| formula | symmetry | system | observed | theory | remark | mean electron mass [m_e] |
|---|---|---|---|---|---|---|
| cubic TiRuFeGe | F-43m | - | - | TASK | doubtful | 1.14 |
| trigonal CsSc(SO4)2 | P-3m1 | - | - | r2SCAN | - | 1.60 |
| SrSnO3 | Imma | +3.6% uniaxial strain along [010] | - | GLLB-SC | - | 0.34 |
| tetragonal copper thiophosphate | I-42m | - | - | PBEsol | - | 0.54 |
| Rb2KMg2F7 | I4/mmm | - | - | r2SCAN | - | 0.60 |
| cubic CaAgSb | F-43m | - | - | r2SCAN+rVV10 | - | 0.38 |
| M'-type lutetium tantalate | - | ε_biax = +1.5% in the (010) plane, all other strains zero | - | SCAN | - | 2.13 |
| tetragonal K2VBr4F2 | I4/mmm | - | - | r2SCAN+U+rVV10 | - | 18.00 |
| In2O3 | C2/m | at 10 GPa | In2O3 (Ia-3) at ambient pressure: electron mass 0.3 m_e (density-of-states) | PBEsol+D3(BJ) | - | 0.14 |
| trigonal Cs3Na(CO3)2 | P-3m1 | - | - | r2SCAN | - | 0.55 |
| tetragonal Na2TlSbO4 | I-42m | - | - | BLYP | - | 0.86 |
| monoclinic CaBiSe2Br | C2/m | - | - | r2SCAN | - | 0.32 |